Task: estimate the r2SCAN+rVV10 with independent particles and HSE06's gap result for Zr₃O₃N₂ [Cmcm, no. 63].
Answer: Abbe number 25.1, variation of the optical absorption onset with polarisation 0.53 eV, ion-clamped dielectric constant within the independent-particle approximation (IPA) 4.96, theoretical maximum solar cell efficiency for a film 500 nm thick 0.0 % and α at λ = 589 nm 0.00 per μm

Q: What does r2SCAN with independent particles and G0W0's gap give for Hf₃O₃N₂ [R3̄m, no. 166]?
A: The Abbe number is 28.0, the variation of the optical absorption onset with polarisation is 0.11 eV, the ion-clamped dielectric constant within the independent-particle approximation (IPA) is 5.79, the theoretical maximum solar cell efficiency for a film 500 nm thick is 0.0 % and the α at λ = 589 nm is 0.00 per μm.